Computed values

| Compound | Space group | Theory | Result |
|---|---|---|---|
| TeSe5 | C2, #5 | PBEsol | unit cell volume 304.4 Å³; number of atoms in the cell 12 |
| Cu3Au-type TaIr3 | - | MS2 | unit cell volume (Z = 1) 58.29 Å³; volume per atom 14.57 Å³ |
| LaSi2 | P4132, #213 | revTPSS | unit cell volume 260.1 Å³; number of formula units Z 4 |
| C14H10CuN2O8 | P-1 | r²SCAN+rVV10 | unit cell volume (35 atoms) 316.0 Å³; volume per atom 9.030 Å³ |